1. Ni2AuIn4 (space group R-3m), (10-11) surface, 7.2 Å film: DFT (r2SCAN) surface formation energy 0.89 J m-2
2. BaCuCmS3 (space group Cmcm): DFT (r2SCAN) electron effective mass 0.64 m_0
3. SrP2O6 (space group P-1): hybrid DFT (HSE06) calculated bandgap 7.21 eV [measured: SrP2O6 (amorphous): optical gap = 6.8 eV (metaphosphate glass, thin sample, edge at 180 nm, VUV transmission edge)]
4. Er2WO6 (space group P2/c): DFT (r2SCAN) modulus of elasticity in shear 85.9 GPa, Young modulus 222 GPa, ν 0.29, ρ_calc 9.38 g/cm³, bulk modulus under hydrostatic loading 176 GPa, Ranganathan–Ostoja-Starzewski anisotropy index 0.18
5. tetragonal lead(II) titanate (space group P4mm), uniaxial strain ε = -1.2% along [100]: SevenNet-0 (machine-learned potential) energy relative to the unstrained structure 0.676 meV atom⁻¹, axial stress under uniaxial loading (tensile positive) -1.246 GPa
6. Zr4Ti2TaBi (space group Amm2): DFT-PBEsol mean atomic volume 20.4 A^3/atom
7. CoTiCl6 (space group R-3), at the lattice parameters of MnTiCl6: SCAN maximum atom-resolved spin moment 2.570 Bohr magnetons
8. α-UH2O4, biaxial ε∥ = +2%, (100) plane: DFT (r2SCAN) (remark: doubtful: two programs disagree under PBEsol) shortest U–neighbor distance in the first coordination shell 1.785 Å, maximum distance from U to its first-shell neighbors 1.785 Å
9. R-3c Al2O3(0001) on Fm-3m Rh(111): r2SCAN+rVV10 (remark: this method missed its lab check) bulk static dielectric constant of the film material along the film normal 11.2, bulk high-frequency dielectric constant of the film material along the film normal 3.08
10. C6H6N4 (space group P21/c): r2SCAN+rVV10 electron effective mass along [010] 2.0 m_0, conduction-band effective mass at 7° from the normal to the (001) plane 2.1 m_0, electron effective mass me* at 7° from a 5.6 m_0
11. VW2Si6 (space group Immm), pressure: 12 GPa: DFT (r2SCAN) electronic density of states near the Fermi level (within about 0.2 eV) 0.271 states/eV per atom
12. melt-quenched amorphous Si9H (mass density 2.313 g cm⁻³): r2SCAN+rVV10 (remark: a learned potential made the glass; this method failed its lab check; its conductivities tend to be low) harmonic (Allen-Feldman) thermal conductivity at 600 K 0.756 W m⁻¹ K⁻¹